Simulation summary

## zinc tin fluoride (ZnSnF4) in Pnna
r2SCAN+rVV10 results
total magnetic moment: 0.00 μB per formula unit

## AlZnAsS in R3m
r2SCANh results
magnetic moment: 0.00 μB/formula unit

## intermetallic ScNi5 in P6/mmm
PBE results
total spin moment: 1.49 μB per formula unit

## cesium lithium indium hydride (Cs2LiInH6) in R-3m
r2SCAN results
magnetic moment: 0.00 μB per formula unit